compound	space group	theory	result
Y5NbN6	C2/m	r2SCAN	interband ε2 (3 eV) 4.3; interband ε2 (5 eV) 4.2
rhombohedral La6CoRhPt2	R3, #146	r2SCAN	interband ε2 (3 eV) 11; interband ε2 (5 eV) 7.9
Sr2MgPd4Bi3	P-4m2	r2SCAN+rVV10	interband ε2 (3 eV) 8.1; interband ε2 (5 eV) 6.0
ZrInSn2	P4/mmm	r2SCAN	interband ε2 (3 eV) 17; interband ε2 (5 eV) 8.9
tetragonal Sr2InSn2	P4/mnc, #128	r2SCAN	interband ε2 (3 eV) 10; interband ε2 (5 eV) 4.9
AgIn3Sn2Se8	R3m	r2SCAN+rVV10	interband ε2 (0.5 eV) 5.8; interband ε2 (0.75 eV) 6.2; interband ε2 (1 eV) 0.98; interband ε2 (1.25 eV) 1.7; interband ε2 (1.5 eV) 3.5; interband ε2 (2 eV) 3.7
cubic VFeRuAl	F-43m, #216	r2SCAN	interband ε2 (0.5 eV) 0.44; interband ε2 (0.75 eV) 1.8; interband ε2 (1 eV) 6.2; interband ε2 (1.25 eV) 14; interband ε2 (1.5 eV) 24; interband ε2 (2 eV) 59
Ni3AuN	Pm-3m	r2SCAN	interband ε2 (3 eV) 10; interband ε2 (5 eV) 11